When the (100) surface of B2O3 [Imm2] is calculated with r²SCAN, the specific surface energy is 0.48 J/m2. Measurements on B2O3 (phase not stated) find a mean surface energy of 0.096 J/m² (solid).
When UCu$_{2}$P$_{2}$(11$\bar{2}$0) [P$\bar{3}$m1] (t$_{film}$ = 3.8 Å) is calculated with PET-OMat-S (machine-learned potential), the specific surface energy is 1.12 J/m2.
When KNaTlGaF$_{6}$(110) [P4$_{2}$/mmc] is calculated with r²SCAN, the specific surface energy is 0.46 J/m2.
We ran HSE on La$_{2}$AgCu(010) [Pmn2$_{1}$] (t$_{film}$ = 7.5 Å) (remark: doubtful: it includes the strain energy of another functional's geometry) and found that its specific surface energy is 0.92 J/m2.